crystal; symmetry; case; method; surface energy [J/m²]
Zr2ReRh; Fm-3m; (110) surface; r2SCAN+rVV10; 2.61
tantala; Pmmn, No. 59; (0 1 0) facet, film thickness 6.5 Å; GGA-PBEsol; 0.80
U2W3Si4; P2_1/c, No. 14; (0 1 0) facet; r²SCAN; 2.07
cubic cadmium selenide; F-43m, No. 216; (1 1 0) facet, film thickness 11.0 Å; r²SCAN; 0.37